First-principles data

Si:H glass (21 at.% H, 2.302 g/cm3) / r2SCAN+rVV10 (remark: a learned potential made the glass) / Cahill-Pohl lower limit to the thermal conductivity at room temperature 1.1 W/(m K) / Cahill-Pohl minimum thermal conductivity at high temperature 1.4 W/(m K) / longitudinal speed of sound 7.53 km/s / shear wave velocity 4.23 km/s
BC glass (atomic ratio B:C = 25:75, 3.028 g/cm3) / r2SCAN+rVV10 (remark: a learned potential made the glass; the glass is under strong stress) / Cahill-Pohl lower limit to the thermal conductivity at room temperature 1.9 W/(m K) / Cahill-Pohl minimum thermal conductivity at high temperature 5.2 W/(m K) / longitudinal speed of sound 14.8 km/s / shear wave velocity 8.72 km/s
Ge–Se glass (33 at.% Ge and 67 at.% Se) / r2SCAN+rVV10 (remark: a learned potential made the glass; its conductivities tend to be high) / Cahill-Pohl lower limit to the thermal conductivity at room temperature 0.26 W/(m K) / Cahill-Pohl minimum thermal conductivity at high temperature 0.26 W/(m K) / longitudinal speed of sound 2.23 km/s / shear wave velocity 1.20 km/s
tantalum lanthanum hafnium oxide glass (La/(Ta+La+Hf) = 0.07, Hf/(Ta+La+Hf) = 0.06) / r2SCAN+rVV10 (remark: a learned potential made the glass) / Cahill-Pohl lower limit to the thermal conductivity at room temperature 0.74 W/(m K) / Cahill-Pohl minimum thermal conductivity at high temperature 0.79 W/(m K) / longitudinal speed of sound 3.84 km/s / shear wave velocity 2.14 km/s